Simulation summary

- manganese orthoborate in No. 58: r²SCAN+U Curie Weiss temperature -106 K [experiment: Curie-Weiss temperature = -185 K (kotoite, polycrystal, magnetic susceptibility)]
- As3 Cu1 Ni4 Y2 in No. 115: r²SCAN unscreened plasma energy of free electrons 3.64 eV, least unscreened plasma energy over polarisations 2.55 eV, lowest plasmon 16.86 eV, plasmonic quality −ε1/ε2 at 633 nm 0.04, sunlight absorbed by an opaque piece 47 %, daylight through a 10 nm film 35 %
- O6 Pt1 Rh2 Zn1 in No. 65: HSE06 sizes of the largest moments within atomic spheres (Rh) 0.31 μB, sizes of the largest moments within atomic spheres (Pt) 0.28 μB, sizes of the largest moments within atomic spheres (O) 0.11 μB
- Ge2 Nb2 O7 in No. 4: r²SCAN electrons per atom (filled shells, Ge 4s) 1.6, band centre from the valence band top (filled shells, Ge 4s) -4.40 eV, electrons per atom (filled shells, Ge 4p) 1.1, band centre from the valence band top (filled shells, Ge 4p) -3.34 eV, electrons per atom (filled shells, Nb 4d) 2.5, band centre from the valence band top (filled shells, Nb 4d) -4.83 eV
- zirconium monogermanide in No. 62: r²SCAN plasma energy 2.4 eV, root mean square Fermi speed 0.49 ×10⁶ m/s, states of both spins at Fermi level 0.17 per eV per atom, electron phonon coupling lambda 0.13, transport electron phonon coupling 0.13, phonon energy below which half of the transport coupling lies 19 meV
- In1 Ru2 Sc1 in No. 225: r²SCAN wavelength (dip in reflectance) 490 nm, reflectance (dip in reflectance) 30 %
- Mg2CoH5 in P4/nmm, electrons: r²SCAN+SOC (remark: The undoped crystal's own electrons and holes change the coefficient by 10 μV/K or more up to 10¹⁹ per cm³ at 600 K and up to 10²⁰ at 900 K, and the second set's often at heavier doping and lower temperature too. Those values hang on the gap, and on giving electrons and holes the same relaxation time. r2SCAN usually makes a gap too narrow. HSE06 gives these bands a gap of 1.32 eV) Seebeck coefficient at 300 K (doping 1e+18 per cm³) -514 μV/K, Seebeck coefficient at 300 K (doping 1e+19 per cm³) -318 μV/K, Seebeck coefficient at 300 K (doping 1e+20 per cm³) -138 μV/K, Seebeck coefficient at 300 K (doping 1e+21 per cm³) -35 μV/K
- Ca1 Ir1 O6 Sr3 in No. 167: r²SCAN net moment 0.09 μB per atom
- Ti2SeS3 in Pm: r²SCAN+rVV10 exfoliation energy 21.0 meV/Å², exfoliation energy 72 meV/atom, layer step in vacuum level 0.02 eV, layer thickness between outermost nuclei 2.97 Å, layer strain when freed 0.0 %
- CaCu3MnRu3O12 in R-3: r²SCAN+U energy of formation -1.45 eV per atom
- Cr1 F6 In1 Sn1 in No. 156: r²SCAN+U+rVV10 layer net moment 3 μB per formula unit, layer thickness between outermost nuclei 3.61 Å, layer strain when freed 0.0 %, layer spacing in the crystal 4.88 Å, shortest contact between layers 3.07 Å
- Na4 Sb1 Te8 Y3 in No. 166: r²SCAN+rVV10 volume 31.2 Å³ per atom
- Bi1 Li1 O2 in No. 11: WC (remark: doubtful: it includes the strain energy of another functional's geometry) energy of formation -1.50 eV per atom
- Ag1 Pt4 in No. 166: r²SCAN interband ε2 (0.5 eV) 125, interband ε2 (0.75 eV) 70, interband ε2 (1 eV) 46, interband ε2 (1.25 eV) 35, interband ε2 (1.5 eV) 27, interband ε2 (2 eV) 18
- chalcopyrite silver gallium sulfide, Ga_{i} defect, in the growth regime where the defect forms most readily: r²SCAN with HSE06 band edges (remark: further charges may be stable) formation energy with Fermi level at valence band top (charge +2) 0.74 eV, formation energy with Fermi level at valence band top (charge +1) 1.24 eV
- Br4 Cs2 Pb1 in No. 12: PBEsol energy of formation -1.57 eV per atom